Calculated properties

- niobyl phosphate (NbO(PO4)) (space group P4/n): r2SCAN meta-GGA Frohlich constant for electrons 3.47, polaron binding energy for electrons 339 meV, conduction-band polaron mass 6.2 m0, mean LO phonon frequency ωLO 93 meV
- Cs2SO4 (space group Pnma): r2SCAN meta-GGA Frohlich constant for electrons 3.95, polaron binding energy for electrons 117 meV, conduction-band polaron mass 1.1 m0, mean LO phonon frequency ωLO 28 meV
- Li2SeO4·H2O (space group P2_1): r2SCAN meta-GGA Frohlich constant for electrons 2.93, polaron binding energy for electrons 198 meV, conduction-band polaron mass 1.3 m0, αh 13.7, mean LO phonon frequency ωLO 65 meV
- BaLaAgTe3 (space group Cmcm): r²SCAN+rVV10 and r²SCAN Frohlich constant for electrons 1.60, polaron binding energy for electrons 27 meV, conduction-band polaron mass 0.94 m0, αh 1.33, hole-polaron binding energy Eb 23 meV, h⁺ polaron eff. mass 0.58 m0